Computed values

formula; symmetry; method; remark; result
epsilon-Au₃In; -; DFT-r2SCAN; -; "unit cell volume 147.6 Å³; number of formula units Z 2"
Ti₅Cu₄Al; No. 123; MACE-MPA-0 (machine-learned potential); -; "unit cell volume 148.0 Å³; number of atoms in the cell 10; volume per atom 14.80 Å³"
LaYZr₂O₇; No. 74; DFT-r2SCAN; -; "cell volume V (44 atoms) 605.4 Å³; volume per atom 13.76 Å³"
NaPt₂Cu₃; No. 65; DFT-r2SCAN; -; "volume of the conventional unit cell (12 atoms) 188.6 Å³; volume per atom 15.72 Å³"
Al₃As₂Sb; No. 119; DFT-PBEsol; -; "conventional cell volume 299.3 Å³; number of atoms in the cell 12"
Mn₃NbZn₈; No. 156; DFT-r2SCAN; -; volume of the conventional unit cell (12 atoms) 175.1 Å³
DyMnSi; No. 129; DFT-r2SCAN; -; cell volume V (6 atoms) 114.7 Å³
Cd₆S₅Te; No. 5; Stillinger-Weber (force field); -; "unit-cell volume 629.2 Å³; number of formula units Z 2; volume per atom 26.21 Å³"
Au₂InGaTe₄; No. 121; PET-OMAD-S (machine-learned potential); -; "conventional cell volume 500.5 Å³; number of formula units Z 2"
O3-NaCoO₂; No. 166; DFT-PBEsol; -; "cell volume V (hexagonal axes) 111.7 Å³; number of atoms in the cell 12"
Ba4H4AtCl3; I4mm; SCAN+rVV10; -; "cell volume V 597.2 Å³; number of formula units Z 2; volume per atom 24.88 Å³"
PtTe2; P-3m1; MACE-MPA-0 (machine-learned potential); -; unit cell volume (Z = 1) 78.31 Å³
Heusler LiPd₂Ge; No. 225; DFT-r2SCAN; -; "cell volume 218.7 Å³; number of formula units Z 4"
iseite (Mn₂Mo₃O₈); -; BEEF-vdW; -; unit cell volume (26 atoms) 306.8 Å³
Zn₇Ga₁₄Ge₁₀N₃₂; No. 6; DFT-r2SCAN; -; "unit-cell volume 723.9 Å³; number of formula units Z 1"
Sc₃InN₄; No. 69; MACE-MPA-0 (machine-learned potential); -; "unit cell volume 753.8 Å³; number of atoms in the cell 64; volume per atom 11.78 Å³"
KAgReBr₃Cl₃; No. 1; DFT-r2SCAN; -; unit cell volume (Z = 1) 275.8 Å³
CdSnAs2; R-3m; DFT (LDA); -; "unit cell volume (hexagonal axes) 264.7 Å³; number of atoms in the cell 12"
Ba₂ZnO₃; No. 164; rigid-ion Morse (force field); doubtful: it relaxed to a cell whose proportions differ from the given one's by over 8%; "unit-cell volume 96.93 Å³; number of formula units Z 1"
Al4TeSe2S; Pm; r²SCAN+D3(BJ); -; "volume of the conventional unit cell (8 atoms) 208.0 Å³; volume per atom 26.00 Å³"
Al4As2Se3; P21; r²SCAN+rVV10; -; "unit cell volume (18 atoms) 432.7 Å³; volume per atom 24.04 Å³"
TaCoAs; Pnma; DFT-PBE; -; "conventional cell volume 168.2 Å³; number of formula units Z 4"
AgS; No. 194; r²SCAN+rVV10; -; cell volume V (12 atoms) 260.2 Å³
ScPt₃; No. 194; DFT-r2SCAN; -; "volume of the unit cell 253.0 Å³; number of atoms in the cell 16; volume per atom 15.81 Å³"
face-centered cubic Pb; -; EAM (force field); -; conventional cell volume (4 atoms) 118.4 Å³
FeSi-type OsSi; P213; DFT-r2SCAN; -; unit cell volume (8 atoms) 108.2 Å³
Ti₃ZnIn₂; No. 123; DFT (LDA); -; "volume of the conventional unit cell 100.3 Å³; number of formula units Z 1; volume per atom 16.71 Å³"
Sc₄AlN₅; No. 12; DFT-PBE; -; "unit cell volume 219.4 Å³; number of formula units Z 2"
FeB; I41/amd; PET-OMat-S (machine-learned potential); -; cell volume V (Z = 8) 127.6 Å³
4H-Cu; No. 194; PET-MAD-S 1.6 (machine-learned potential); -; "volume of the conventional unit cell (4 atoms) 45.81 Å³; volume per atom 11.45 Å³"
C₈H₂₂N₂O₂₀; No. 2; CHGNet 0.3.0+D3(BJ) (machine-learned potential); -; unit-cell volume (Z = 1) 440.6 Å³
CoIn₄Cu₅; No. 156; PET-OMat-S (machine-learned potential); -; "volume of the conventional unit cell 175.0 Å³; number of atoms in the cell 10; volume per atom 17.50 Å³"